DFT results

1. ErAu<sub>3</sub> intermetallic (space group #59): r2SCAN meta-GGA cell volume 154.6 Å³, number of atoms in the cell 8, volume per atom 19.32 Å³
2. TiHfCAs (space group #156): PET-MAD-S 1.6 (machine-learned potential) cell volume (4 atoms) 58.26 Å³
3. TiNbN<sub>2</sub> (titanium niobium nitride) (space group #187): DFT (PBE) cell volume 40.71 Å³, number of atoms in the cell 4, volume per atom 10.18 Å³
4. NbW<sub>4</sub>MoC<sub>6</sub> (niobium tungsten molybdenum carbide) (space group #187): revTPSS cell volume (12 atoms) 126.0 Å³
5. Sn<sub>3</sub>SiGe<sub>4</sub> (space group #38): DFT (PBE) cell volume 359.3 Å³, number of formula units Z 2
6. 2H-LiNbS<sub>2</sub>: r2SCANh cell volume (Z = 2) 125.8 Å³
7. Sr<sub>3</sub>Bi<sub>2</sub>Te<sub>2</sub>S<sub>4</sub> (space group #166): r2SCAN+rVV10 cell volume (hexagonal axes) 972.5 Å³, number of formula units Z 3, volume per atom 29.47 Å³
8. Pb3HfZrSnO9 (space group P3m1): DFT (PBEsol) cell volume (Z = 1) 212.0 Å³
9. La<sub>2</sub>NiGa<sub>10</sub> intermetallic (space group #139): r2SCAN+rVV10 cell volume 485.4 Å³, number of atoms in the cell 26
10. NbMnGe (space group P4/nmm): r2SCAN meta-GGA cell volume 89.88 Å³, number of formula units Z 2, volume per atom 14.98 Å³
11. Ga<sub>3</sub>Al<sub>3</sub>P<sub>5</sub>As (space group #156): GFN1-xTB (tight binding) cell volume 264.5 Å³, number of atoms in the cell 12
12. AuAg<sub>2</sub>In intermetallic (space group #164): AM05 cell volume (Z = 1) 73.57 Å³, volume per atom 18.39 Å³
13. PbCrO<sub>4</sub> (lead chromium oxide) (space group #14): LAK cell volume (Z = 4) 364.1 Å³, volume per atom 15.17 Å³
14. GdIn<sub>3</sub> intermetallic (space group #221): r2SCAN+D4 cell volume 98.16 Å³, number of formula units Z 1
15. LiBa<sub>4</sub>Ta<sub>3</sub>O<sub>12</sub> (lithium barium tantalum oxide) (space group #186): r2SCANh cell volume (40 atoms) 554.0 Å³, volume per atom 13.85 Å³
16. Ag<sub>3</sub>C<sub>3</sub>N<sub>3</sub>Te<sub>2</sub>S (space group #8): HSE06 hybrid DFT cell volume 668.7 Å³, number of formula units Z 2
17. MgCdTe<sub>2</sub> (magnesium cadmium telluride) (space group #155): r2SCAN+rVV10 cell volume (hexagonal axes) 1527 Å³, number of formula units Z 9
18. MgAs<sub>2</sub> (magnesium arsenide) (space group #12): r2SCAN+rVV10 cell volume 246.1 Å³, number of formula units Z 4, volume per atom 20.51 Å³
19. ZrGeO<sub>4</sub> (space group #14): DFT (PBEsol) cell volume (Z = 2) 132.0 Å³, volume per atom 11.00 Å³
20. B<sub>4</sub>AsP<sub>3</sub> (space group #8): DFT (PBEsol) cell volume (Z = 2) 192.7 Å³
21. TaW<sub>2</sub> intermetallic (space group #139): DFT (PBEsol) cell volume (6 atoms) 97.51 Å³
22. ScAu<sub>8</sub>Ga<sub>2</sub> intermetallic (space group #2): r2SCAN meta-GGA cell volume 191.4 Å³, number of formula units Z 1
23. AgAu4I5 (space group C2221): HSEsol cell volume 1358 Å³, number of atoms in the cell 40, volume per atom 33.95 Å³
24. HfZrO<sub>4</sub> (hafnium zirconium oxide) (space group #88): DFT (PBEsol) cell volume 262.7 Å³, number of atoms in the cell 24